Computed values

| Crystal | Theory | Valence offset (film less substrate) [eV] | Conduction offset (film less substrate) [eV] |
|---|---|---|---|
| hexagonal WS$_2$(0001) on top of trigonal Ag$_2$BaS$_2$(0001) | r2SCAN+rVV10 with HSE06 band edges | -0.29 | -0.77 |